DFT results

C7H24NNaO5S2 in P-1 / r2SCAN+rVV10 shifted to the HSE06 gap / refractive index at 589 nm (at 30° from a) 1.58 / refractive index at 589 nm (at 17° from c) 1.70 / refractive index at 589 nm (at 40° from b) 1.73
monoclinic TlUO₈HSe₂ in P2₁/c / r2SCAN shifted to the HSE06 gap / refractive index at 589 nm (at 15° from c) 1.86 / refractive index at 589 nm (at 22° from a) 1.91 / refractive index at 589 nm (along b) 1.96